DFT results

Q: What does r²SCAN give for CdTh(PO4)2 (P-1)?
A: The shear elastic modulus is 47 GPa and the Young's modulus of elasticity is 127 GPa.

Task: estimate the MEAM (force field) result for 6H-silicon carbide (started as P63mc (form 2)).
Answer: energy difference ΔE with respect to the zincblende phase 4.27 meV per atom

Task: estimate the r2SCAN+rVV10 result for Nb$_2$SeI$_5$ (#9).
Answer: net magnetic moment μ 0.00 Bohr magnetons per atom

Task: estimate the r2SCAN+rVV10 result for AuCrTeSe (#160).
Answer: crystal density 7.63 g/cc, energy above the convex hull of competing phases 104 meV per atom and cohesive energy per atom 3.55 eV atom⁻¹